We ran EAM (force field) on Au₂Pb₅ (space group R3̄m) and found that its unit cell volume (hexagonal axes, Z = 3) is 629.9 Å³. We ran r2SCAN+D3(BJ)-ATM on magnesium orthogermanate (space group Fddd) and found that its unit cell volume is 616.4 Å³ and its number of atoms in the cell is 56. We ran GGA-PBEsol on tantalum hemicarbide (space group P3̄1m) and found that its unit cell volume is 122.3 Å³ and its number of atoms in the cell is 9. We ran r²SCAN on Cd₂Pb₄S₃Se₃ (space group C2/m) and found that its unit cell volume is 621.6 Å³ and its number of atoms in the cell is 24. When Ca₅ClSb₃ (space group P6₃/mcm) is calculated with r2SCAN+rVV10, the unit cell volume is 498.2 Å³, the number of atoms in the cell is 18 and the volume per atom is 27.68 Å³. We ran B3LYP on MgBeSn2As4 (space group I-4) and found that its unit cell volume is 412.0 Å³ and its number of atoms in the cell is 16. We ran PET-OMAD-S (machine-learned potential) on zinc-blende lithium bromide and found that its unit cell volume (Z = 4) is 195.7 Å³. When MgAl3Si4 (space group Im-3m) is calculated with r²SCAN, the unit cell volume is 253.4 Å³ and the number of formula units Z is 2. When Au3AsSe (space group R3m) is calculated with r2SCAN+D4, the unit cell volume (hexagonal axes, 15 atoms) is 335.9 Å³. We ran GGA-PBEsol on MgPdY (space group P6̄2m) and found that its unit cell volume is 189.2 Å³ and its number of formula units Z is 3. When Bi₃Ca₆N₂SbSc₂ (space group C2) is calculated with r²SCAN, the unit cell volume is 699.4 Å³ and the number of atoms in the cell is 28. When CsHAs2MoO9 (space group P21/c) is calculated with r²SCAN, the unit cell volume (Z = 4) is 924.9 Å³. When Ba₄Bi₈Zn (space group Pmm2) is calculated with r2SCAN+rVV10, the unit cell volume (Z = 1) is 454.0 Å³. When WTe2 (space group Cmce) is calculated with DFT-LDA, the unit cell volume is 287.8 Å³, the number of atoms in the cell is 12 and the volume per atom is 23.98 Å³. We ran r²SCAN on CaDyF₆Na (space group P3) and found that its unit cell volume (9 atoms) is 108.5 Å³ and its volume per atom is 12.05 Å³. When lithium hydroxide (space group P4/nmm) is calculated with HSE, the unit cell volume is 56.52 Å³ and the number of formula units Z is 2.